Simulation summary

According to r2SCAN, rhombohedral Ta2W3Nb2 intermetallic in #166 has a ρ(300 K) of 9 μΩ-cm.